First-principles data

NaCdPuCl6 [No. 163] | r2SCAN+rVV10 | valence-band separation E_v1 − E_v2 within the VBM spin channel 0.00 eV | energy offset to the valence-band maximum of the other spin channel 2.36 eV
Sr2TaMoO6 [Fm-3m] | r2SCAN+U | valence-band separation E_v1 − E_v2 within the VBM spin channel 0.46 eV